Task: estimate the DFT-PBEsol result for ZrSnSi2O8 (space group Immm).
Answer: unit cell volume (24 atoms) 243.2 Å³